1. La3Gd5O12 (I212121): r2SCAN modulus of rigidity 51.7 GPa, Young's modulus 137 GPa, Poisson's coefficient ν 0.33, ρ$_{calc}$ 6.94 g cm⁻³, hydrostatic bulk modulus 133 GPa, universal anisotropy index A^U 0.16
2. tetragonal Sc$_{2}$GaGeO$_{2}$ (No. 115): PBEsol modulus of rigidity 45 GPa, Young's modulus 118 GPa
3. monoclinic Cs$_{2}$Ca$_{3}$(SO$_{4}$)$_{4}$ (No. 14): r2SCAN modulus of rigidity 21.1 GPa, Young's modulus 52.2 GPa, Poisson's coefficient ν 0.23, ρ$_{calc}$ 3.17 g cm⁻³, hydrostatic bulk modulus 29.3 GPa, universal anisotropy index A^U 1.5
4. hexagonal Sc$_{5}$Sb$_{3}$N (No. 193): r2SCAN modulus of rigidity 50.6 GPa, Young's modulus 127 GPa, Poisson's coefficient ν 0.26, ρ$_{calc}$ 5.58 g cm⁻³, hydrostatic bulk modulus 86.7 GPa, universal anisotropy index A^U 0.07
5. orthorhombic Ti$_{4}$MnInGa$_{2}$ (No. 47): r2SCAN modulus of rigidity 51.4 GPa, Young's modulus 132 GPa
6. tetragonal LaPt$_{3}$Ga$_{4}$ (No. 123): r2SCAN modulus of rigidity 24.4 GPa, Young's modulus 68.7 GPa, Poisson's coefficient ν 0.41, ρ$_{calc}$ 11 g cm⁻³, hydrostatic bulk modulus 128 GPa, universal anisotropy index A^U 1.1
7. monoclinic Ca$_{2}$NiPtO$_{6}$ (No. 12): r2SCAN+U modulus of rigidity 36.7 GPa, Young's modulus 101 GPa, Poisson's coefficient ν 0.38, ρ$_{calc}$ 6.24 g cm⁻³, hydrostatic bulk modulus 138 GPa, universal anisotropy index A^U 1.7
8. monoclinic GeSbSe (No. 12): r2SCAN+rVV10 modulus of rigidity 15 GPa, Young's modulus 38 GPa
9. SrPt2B (P6222): r2SCAN modulus of rigidity 41.6 GPa, Young's modulus 112 GPa, Poisson's coefficient ν 0.35, ρ$_{calc}$ 11.6 g cm⁻³, hydrostatic bulk modulus 123 GPa, universal anisotropy index A^U 0.12
10. orthorhombic YSc$_{2}$Si$_{4}$ (No. 71): r2SCAN modulus of rigidity 69.1 GPa, Young's modulus 170 GPa, Poisson's coefficient ν 0.23, ρ$_{calc}$ 3.75 g cm⁻³, hydrostatic bulk modulus 103 GPa, universal anisotropy index A^U 0.46
11. TiVN2 (R-3m): r2SCAN modulus of rigidity 193 GPa, Young's modulus 468 GPa
12. Mg4Cu2In5 (P2/m): r2SCAN modulus of rigidity 21.1 GPa, Young's modulus 56.0 GPa, Poisson's coefficient ν 0.33, ρ$_{calc}$ 5.84 g cm⁻³, hydrostatic bulk modulus 53.4 GPa, universal anisotropy index A^U 0.84
13. rhombohedral BaSb$_{2}$B$_{2}$O$_{7}$ (No. 155): r2SCAN modulus of rigidity 36.1 GPa, Young's modulus 94.4 GPa, Poisson's coefficient ν 0.31, ρ$_{calc}$ 5.16 g cm⁻³, hydrostatic bulk modulus 77.1 GPa, universal anisotropy index A^U 1.4
14. cubic TiCoRhSn (No. 216): r2SCAN modulus of rigidity 71.9 GPa, Young's modulus 190 GPa, Poisson's coefficient ν 0.32, ρ$_{calc}$ 9.08 g cm⁻³, hydrostatic bulk modulus 181 GPa, universal anisotropy index A^U 1.0
15. monoclinic Ba$_{6}$Te$_{3}$Se$_{2}$S (No. 12): r2SCAN+rVV10 modulus of rigidity 21.2 GPa, Young's modulus 53.4 GPa, Poisson's coefficient ν 0.26, ρ$_{calc}$ 4.98 g cm⁻³, hydrostatic bulk modulus 36.9 GPa, universal anisotropy index A^U 1.2
16. cubic CaScMgIn (No. 216): r2SCAN modulus of rigidity 29.9 GPa, Young's modulus 74.1 GPa, Poisson's coefficient ν 0.24, ρ$_{calc}$ 3.68 g cm⁻³, hydrostatic bulk modulus 47.2 GPa, universal anisotropy index A^U 2.2
17. tetragonal RbSn$_{4}$O$_{8}$ (No. 87): r2SCAN modulus of rigidity 34 GPa, Young's modulus 92 GPa
18. rhombohedral NiIrF$_{6}$ (No. 148): r2SCAN+U modulus of rigidity 30.2 GPa, Young's modulus 74.0 GPa, Poisson's coefficient ν 0.22, ρ$_{calc}$ 6.25 g cm⁻³, hydrostatic bulk modulus 41.6 GPa, universal anisotropy index A^U 2.8
19. monoclinic As$_{2}$O$_{5}$ (No. 15): r2SCAN+rVV10 modulus of rigidity 63 GPa, Young's modulus 159 GPa
20. orthorhombic ScTa$_{3}$C$_{4}$ (No. 65): r2SCAN modulus of rigidity 222 GPa, Young's modulus 533 GPa, Poisson's coefficient ν 0.20, ρ$_{calc}$ 11.7 g cm⁻³, hydrostatic bulk modulus 296 GPa, universal anisotropy index A^U 0.09
21. tetragonal RhPt$_{3}$Cu$_{2}$ (No. 123): r2SCAN modulus of rigidity 84.5 GPa, Young's modulus 225 GPa, Poisson's coefficient ν 0.33, ρ$_{calc}$ 16.3 g cm⁻³, hydrostatic bulk modulus 226 GPa, universal anisotropy index A^U 0.73
22. hexagonal Hf$_{2}$Fe$_{3}$Sn (No. 194): r2SCAN modulus of rigidity 73.4 GPa, Young's modulus 186 GPa, Poisson's coefficient ν 0.27, ρ$_{calc}$ 11.1 g cm⁻³, hydrostatic bulk modulus 132 GPa, universal anisotropy index A^U 0.47
23. hexagonal Ti$_{6}$NiIn$_{2}$ (No. 189): r2SCAN modulus of rigidity 53.1 GPa, Young's modulus 137 GPa, Poisson's coefficient ν 0.29, ρ$_{calc}$ 5.98 g cm⁻³, hydrostatic bulk modulus 111 GPa, universal anisotropy index A^U 0.13
24. MnSb2O6Se (C2/c): r2SCAN+U modulus of rigidity 20.3 GPa, Young's modulus 51.2 GPa, Poisson's coefficient ν 0.26, ρ$_{calc}$ 5.20 g cm⁻³, hydrostatic bulk modulus 33.3 GPa, universal anisotropy index A^U 5.6
25. orthorhombic ScMnB$_{4}$ (No. 55): r2SCAN modulus of rigidity 204 GPa, Young's modulus 468 GPa, Poisson's coefficient ν 0.14, ρ$_{calc}$ 4.51 g cm⁻³, hydrostatic bulk modulus 216 GPa, universal anisotropy index A^U 0.12
26. BaTi4O6 (P4/mmm): r2SCAN+U modulus of rigidity 98 GPa, Young's modulus 248 GPa
27. rhombohedral Na$_{2}$SiTeO$_{6}$ (No. 146): r2SCAN modulus of rigidity 56 GPa, Young's modulus 143 GPa
28. YBiOS2 (P4/nmm): r2SCAN+rVV10 modulus of rigidity 32.2 GPa, Young's modulus 84.1 GPa, Poisson's coefficient ν 0.31, ρ$_{calc}$ 5.91 g cm⁻³, hydrostatic bulk modulus 68.9 GPa, universal anisotropy index A^U 3.5
29. tetragonal LiFeP (No. 129): r2SCAN modulus of rigidity 44.2 GPa, Young's modulus 103 GPa, Poisson's coefficient ν 0.17, ρ$_{calc}$ 3.71 g cm⁻³, hydrostatic bulk modulus 51.8 GPa, universal anisotropy index A^U 0.42
30. rhombohedral Sr$_{2}$LaAl$_{9}$ (No. 166): r2SCAN modulus of rigidity 40.9 GPa, Young's modulus 101 GPa, Poisson's coefficient ν 0.23, ρ$_{calc}$ 3.57 g cm⁻³, hydrostatic bulk modulus 62.4 GPa, universal anisotropy index A^U 0.17
31. hexagonal Mg$_{3}$Rh$_{2}$ZnIn$_{3}$ (No. 189): r2SCAN modulus of rigidity 34.1 GPa, Young's modulus 90.1 GPa, Poisson's coefficient ν 0.32, ρ$_{calc}$ 6.94 g cm⁻³, hydrostatic bulk modulus 81.6 GPa, universal anisotropy index A^U 0.24
32. Hf3NbC2As2 (P3m1): r2SCAN modulus of rigidity 119 GPa, Young's modulus 296 GPa, Poisson's coefficient ν 0.24, ρ$_{calc}$ 10.8 g cm⁻³, hydrostatic bulk modulus 188 GPa, universal anisotropy index A^U 0.38